First-principles data

## Na4In2H (Cmmm)
r2SCAN+rVV10 results
magnetic moment per formula unit: 0.00 μB

## Sc3Mg2Tc (Cmmm)
r2SCAN+rVV10 results
magnetic moment per formula unit: 0.00 μB

## Ca2PtSn (F-43m)
GGA-PBE results
magnetic moment per formula unit: 0.00 μB

## TlNbO₄ (P2/c, #13)
PBE0 results
magnetic moment per formula unit: 0.00 μB

## LiVTe₂ (C2/m, #12)
r2SCAN+rVV10 results
magnetic moment per formula unit: 2.05 μB

## K₂TiCdSi₂ (P4̄m2, #115)
r2SCANh results
magnetic moment per formula unit: 0.00 μB

## Cs₄ZnP₂ (R3̄m, #166)
r2SCAN+U results
magnetic moment per formula unit: 0.00 μB

## double perovskite Ca₂FeMoO₆
r²SCAN results
magnetic moment per formula unit: 4.0 μB

## CsTl₂FeF₆ (P2₁/c, #14)
r2SCAN+U results
magnetic moment per formula unit: 0.00 μB

## Sb₇(PF₆)F₃₄ (P1̄, #2)
rev-vdW-DF2 results
magnetic moment per formula unit: 0.00 μB

## AlZr₂Se₆ (R3̄m, #166)
r2SCAN+rVV10 results
magnetic moment per formula unit: 0.00 μB

## TaMoMn (Imma, #74)
GGA-PBEsol results
remark: another spin order may be lower
magnetic moment per formula unit: 1.15 μB

## MnO₂ (R3̄m, #166)
r2SCAN+U results
remark: the magnetic order is undecided
magnetic moment per formula unit: 3.0 μB

## RbDyO₂ (R3̄m, #166)
r²SCAN results
remark: 4f moments left out
magnetic moment per formula unit: 0.00 μB

## CuMoO4 (Cmcm)
HSE03 results
remark: other calculations of this phase find no net moment
magnetic moment per formula unit: 1.00 μB

## Cs₃RbTlAl₃S₈ (Cc, #9)
r²SCAN results
magnetic moment per formula unit: 0.00 μB

## Mn2Fe2Co3Ni (P4/mmm)
r²SCAN results
magnetic moment per formula unit: 18.99 μB

## GeMn₃NiO₇ (P6₃, #173)
r²SCAN results
remark: another spin order may be lower
magnetic moment per formula unit: 15.0 μB

## BaSr₁₁Fe₈O₂₄ (C2/m, #12)
r2SCAN+U results
magnetic moment per formula unit: 0.00 μB

## inverse Heusler Fe₂CoSi (F4̄3m, #216)
AM05 results
magnetic moment per formula unit: 4.82 μB

## AgHg₃ (P6̄m2, #187)
r²SCAN results
magnetic moment per formula unit: 0.00 μB

## Fe3Si (Fm-3m)
GGA-PBE results
magnetic moment per formula unit: 5.05 μB

## NiPt7Si4 (P-42m)
r²SCAN results
magnetic moment per formula unit: 0.00 μB

## Pt4NiCu5 (C2/m)
GGA-PBEsol results
remark: another spin order may be lower
magnetic moment per formula unit: 0.56 μB